r²SCAN+rVV10 predicts that Pmmn Cu3Sn(001) on Cmcm YGe(001) has a work of interfacial separation of 1.62 J m⁻², a shortest nearest-neighbour distance across the interface of 2.58 angstrom and a contact potential difference of 1.42 eV.
r²SCAN+rVV10 gives a film of MoP(10-10) [P-6m2] on Mo3Te4(10-11) [R-3] a work of interfacial separation of 0.667 J m⁻², a shortest nearest-neighbour distance across the interface of 2.51 angstrom and a contact potential difference of 0.328 eV.
r²SCAN+rVV10 predicts that a film of NdGa2(10-12) [P6/mmm] on BiSe2(100) [C2/m] (remark: this method failed a lab check: work of separation) has a work of interfacial separation of 2.13 J m⁻².
r²SCAN+rVV10 predicts that Fm-3m NdN(100) on I4/mmm Ba2SnO4(001) has a work of interfacial separation of 0.56 J m⁻², a shortest nearest-neighbour distance across the interface of 2.68 angstrom and a dipole potential step across the interface of 1.46 eV.
r²SCAN+rVV10 gives a film of MgGeN2(100) [Pna21] on ScAlN2(010) [Pmc21] [wurtzite (10-10)] a work of interfacial separation of 3.82 J m⁻², a shortest nearest-neighbour distance across the interface of 1.94 angstrom and a dipole potential step across the interface of 1.92 eV.
r²SCAN+rVV10 gives a film of PtAs2(100) [Pa-3] on NdOBr(001) [P4/nmm] a work of interfacial separation of 0.446 J m⁻², a shortest nearest-neighbour distance across the interface of 2.89 angstrom and a dipole potential step across the interface of 0.225 eV.
r²SCAN+rVV10 predicts that a film of BeF2(10-11) [P3121] on Si(110) [Fd-3m] has a work of interfacial separation of 0.802 J m⁻², a shortest nearest-neighbour distance across the interface of 1.75 angstrom and a dipole potential step across the interface of 0.148 eV.
r²SCAN+rVV10 predicts that the Sb(0001)/C-terminated WC(0001) (tungsten carbide type) interface has a work of separation (WoS) of 1.65 J m⁻², a W_ad (capped at 2γ_metal) of 0.601 J m⁻², a contact angle (CA) of 0 degrees and a film–substrate separation of 1.69 angstrom.